Simulation summary

FePd in P4/nmm; r2SCAN; magnetic moment 3.39 μB per formula unit
cesium manganese thallium antimonide CsMn2TlSb2 in P4mm; r²SCAN+rVV10; magnetic moment 0.00 μB per formula unit